First-principles data

mTASK predicts that rhombohedral V$_3$PO$_7$ (R3m, no. 160) (++− spin pattern) has a magnetic moment per atom of 0.18 μB/atom.
r2SCAN predicts that orthorhombic CaLa$_5$Pt$_6$ (Immm, no. 71) has a density of states at the Fermi energy of 0.53 per eV per atom.